DFT results

Calculations on B1 Ge2 La1 Ru2 (P4/mmm) with SOGGA yield a formation energy per atom of -0.62 eV atom⁻¹.
Calculations on YNi4In6 (P-6m2) with r²SCAN yield a formation energy per atom of -0.24 eV atom⁻¹.
Calculations on Y2Ge2O7 (yttrium pyrogermanate) (P43212) with MACE-MPA-0 (machine-learned potential) yield a formation energy per atom of -2.77 eV atom⁻¹.
Calculations on Li4H16Sb3PC4O12 (P1) with rVV10 (remark: doubtful: the cell isn't fully relaxed) yield a formation energy per atom of -1.00 eV atom⁻¹.
With BEEF-vdW, we obtain for Ir1 V7 (Im-3m) a formation energy per atom of -0.26 eV atom⁻¹.
Calculations on RbRuO3 (R-3m) with DFT-LDA (remark: doubtful: it includes the strain energy of another functional's geometry) yield a formation energy per atom of -1.60 eV atom⁻¹.
With r²SCAN, we obtain for BiO2 (bismuth dioxide) (C2/c) a formation energy per atom of -1.10 eV atom⁻¹.
With DFT-LDA, we obtain for Rb2MgZn2Se4 (C2/m) a formation energy per atom of -1.07 eV atom⁻¹.
Calculations on In6NP4As (R3) with DFT-LDA (remark: doubtful: it includes the strain energy of another functional's geometry) yield a formation energy per atom of -0.15 eV atom⁻¹.
With r²SCAN, we obtain for Co3 Hf2 V1 (R-3m) a formation energy per atom of -0.26 eV atom⁻¹.
Calculations on Al2 Cu1 Ir1 Ru2 (P4/mmm) with GGA-PBEsol yield a formation energy per atom of -0.34 eV atom⁻¹.
Calculations on Al1 Cu1 Ge1 Se4 (I-4) with B3LYP yield a formation energy per atom of -0.64 eV atom⁻¹.
Calculations on ScNaTe2 (R3m) with GGA-PBEsol yield a formation energy per atom of -1.10 eV atom⁻¹.
Calculations on inverse Heusler Fe2CoGa with vdW-DF-cx yield a formation energy per atom of -0.16 eV atom⁻¹.
Calculations on Ru1 Sc1 Sn2 (Cmcm) with r²SCAN yield a formation energy per atom of -0.46 eV atom⁻¹.
With r²SCAN, we obtain for Ag1 Ca1 Mg1 (Cmcm) a formation energy per atom of -0.25 eV atom⁻¹.
Calculations on Ge3 Hf1 Ir3 Sc2 (Amm2) with r²SCAN yield a formation energy per atom of -0.99 eV atom⁻¹.
With r²SCAN+U, we obtain for La2 O6 W1 (P21/c) a formation energy per atom of -3.27 eV atom⁻¹. In experiments on La2 O6 W1 (phase not stated), the formation enthalpy is -2807 kJ/mol.
Calculations on U2O5 (C2/c) with r²SCAN+U yield a formation energy per atom of -3.48 eV atom⁻¹.
With r²SCAN, we obtain for Ti4Rh3Pt2 (C2/m) a formation energy per atom of -0.83 eV atom⁻¹.
With r²SCAN, we obtain for ScPtCuAl (F-43m) a formation energy per atom of -0.85 eV atom⁻¹.
Calculations on Cu3V2O8 (copper(II) orthovanadate) (P-1) with HSE yield a formation energy per atom of -1.65 eV atom⁻¹.
Calculations on BaPb3Te4 (Cmmm) with r²SCAN+rVV10 yield a formation energy per atom of -0.87 eV atom⁻¹.
Calculations on Ca5 Cu4 Mg1 (C2/m) with r²SCAN yield a formation energy per atom of -0.05 eV atom⁻¹.